Simulation summary

rhombohedral Mg₃Rh₄Ti (space group R3̄m, #166), Rh_Ti⁰ defect, supercell size: 32 atoms, reference: pure elements / BLYP (remark: doubtful: it includes the strain energy of another functional's geometry) / formation energy 2.86 eV
ScGeSe (space group P4/nmm), neutral Ge vacancy, 24-atom cell, from the pure elements / PBEsol (remark: doubtful) / formation energy 1.01 eV
tetragonal PdRhY₂ (space group P4/mmm, #123), V_Pd⁰ defect, supercell size: 32 atoms, reference: pure elements / rMS-RPBEl (remark: doubtful: it includes the strain energy of another functional's geometry) / formation energy 1.82 eV
tetragonal C₈Hf₇Ti (space group P4/mmm, #123), Oᵢ⁰ defect, supercell size: 32 atoms, reference: pure elements / PBEsol / formation energy 0.72 eV
tetragonal As₂Cd₂KRb (space group P4mm, #99), Cdᵢ⁰ defect, supercell size: 24 atoms, reference: pure elements / HSE06 (remark: doubtful: it includes the strain energy of another functional's geometry) / formation energy 2.52 eV
rhombohedral Ir₄Rh (space group R3̄m, #166), Oᵢ⁰ defect, rhodium-rich, 35 atoms/cell / r²SCAN / formation energy 1.57 eV
GeSi15 (space group Pmm2), neutral Si vacancy (site 3 of 11), 32-atom cell, Ge-rich / r²SCAN / formation energy 3.88 eV
trigonal HgS₆Zn₅ (space group P3m1, #156), Hg_Zn⁰ defect (site 4 of 5), supercell size: 48 atoms, reference: pure elements / HSE06 (remark: doubtful: it includes the strain energy of another functional's geometry) / formation energy 1.77 eV
Sc3NiGa3Si2 (space group P31m), neutral Ga-on-Si antisite, 27-atom cell, from the pure elements / PBEsol / formation energy 0.11 eV
triclinic Ba₇Bi₂KSbTe₃ (space group P1, #1), V_Te⁰ defect, at the Te-rich extreme / r²SCAN+rVV10 / formation energy 4.60 eV
Heusler Pd2TiSn (space group Fm-3m), neutral Sn vacancy, Sn-rich / r²SCAN (remark: Another defect let the crystal relax to a form that is 5 meV per atom lower, so the crystal may be unstable, though in a metal so small a gain may come from the sampling of k-points) / formation energy 1.21 eV
BaZn3Ga (space group I4mm), neutral Ga vacancy, 25-atom cell, from the pure elements / LDA (remark: doubtful: it includes the strain energy of another functional's geometry) / formation energy 1.53 eV
trigonal BFe₆Ga₂ (space group P31m, #157), V_Ga⁰ defect, supercell size: 27 atoms, reference: pure elements / HSE06 (remark: doubtful: it includes the strain energy of another functional's geometry) / formation energy 1.22 eV
monoclinic Bi₂Ca₃Pd₄ (space group C2/m, #12), V_Pd⁰ defect (10-fold site), supercell size: 36 atoms, reference: pure elements / PBEsol / formation energy 0.42 eV
alpha-BaCu₂Se₂, V_Cu⁰ defect, 4c site (0.08, 0.25, 0.46), under Cu-rich conditions / r²SCAN / formation energy -0.30 eV
Au2GeSb (space group R-3m), neutral Sb vacancy, 28-atom cell, from the pure elements / MS-PBEl (remark: doubtful: it includes the strain energy of another functional's geometry) / formation energy 1.69 eV
WRu2 (space group I41/amd), neutral W vacancy, W-rich / r²SCAN / formation energy 2.95 eV
hexagonal Fe₃GaSn₂ (space group P6/mmm, #191), V_Fe⁰ defect, supercell size: 36 atoms, reference: pure elements / r²SCAN / formation energy 1.24 eV
tetragonal Al₄CoCuNi₂ (space group P4mm, #99), V_Cu⁰ defect, supercell size: 32 atoms, reference: pure elements / PBEsol / formation energy 0.57 eV
STeW, W_Te⁰ defect in a sheet, supercell size: 48 atoms, reference: pure elements / r²SCAN / formation energy 4.96 eV
BaPtAu (space group P-6m2), neutral Au vacancy, Au-rich / r²SCAN / formation energy 1.29 eV
K2BaTa3O9 (space group P-3m1), neutral K vacancy, 30-atom cell, from the pure elements / r²SCAN+SOC / formation energy 1.83 eV
hexagonal N₃NbTa₂ (space group P6₃/mmc, #194), V_N⁰ defect (next to 3 Nb and 3 Ta), supercell size: 48 atoms, reference: pure elements / SOGGA (remark: doubtful: it includes the strain energy of another functional's geometry) / formation energy 3.73 eV
AgNi5Te8 (space group I-4m2), neutral Te vacancy (next to 1 Ag and 3 Ni), 28-atom cell, from the pure elements / r²SCAN+SOC (remark: doubtful: it includes the strain energy of another functional's geometry) / formation energy 0.72 eV
La2Cu2O5 (space group Pbam), neutral O vacancy, site 4g at 0.21 0.4 0, O-rich / r²SCAN / formation energy 2.88 eV
rhombohedral Ir₂La₆NiPt (space group R3, #146), Hᵢ⁰ defect, supercell size: 30 atoms, reference: pure elements / PET-OMAD-S (machine-learned potential) / formation energy -0.99 eV
tetragonal AsBSi₂ (space group I4̄2d, #122), V_B⁰ defect, at the B-rich extreme / r²SCAN / formation energy 3.19 eV
Sc2RuNi (space group Fm-3m), neutral Ni-on-Ru antisite, 32-atom cell, from the pure elements / LAK (remark: doubtful: it includes the strain energy of another functional's geometry) / formation energy 0.69 eV
GaV3O9 (space group C2/c), neutral V vacancy, V-rich / r²SCAN+U / formation energy 10.50 eV
Rb4AuBr3 (space group Cmmm), neutral Br interstitial, 32-atom cell, from the pure elements / r²SCAN / formation energy -1.56 eV
tetragonal BiSc₂Sn₃ (space group I4₁/amd, #141), Scᵢ⁰ defect, supercell size: 24 atoms, reference: pure elements / MACE-MPA-0 (machine-learned potential) / formation energy 1.87 eV
Ag12Zn3Ga (space group P4/mmm), neutral Ag vacancy (site 1 of 5), 32-atom cell, from the pure elements / optPBE-vdW (remark: doubtful: it includes the strain energy of another functional's geometry) / formation energy 0.33 eV